| formula | space group | theory | volume of the conventional unit cell [Å³] | number of atoms in the cell |
|---|---|---|---|---|
| Xe | Im-3m | DFT (LDA) | 102.5 | 2 |